When Ti2ReSi [Fm-3m] is calculated with DFT-r2SCAN, the cell volume V (16 atoms) is 233.1 Å³.
We ran DFT-r2SCAN on intermetallic Sr<sub>3</sub>Al<sub>2</sub>Sn<sub>4</sub> [No. 12] and found that its volume of the conventional unit cell is 535.0 Å³, its number of formula units Z is 2 and its volume per atom is 29.72 Å³.
When CsCl-type KH is calculated with DFT (LDA), the volume of the unit cell (2 atoms) is 34.01 Å³.
We ran MS1 on Sr<sub>2</sub>CdO<sub>2</sub>ClBr [No. 107] and found that its unit cell volume (Z = 2) is 300.4 Å³ and its volume per atom is 21.46 Å³.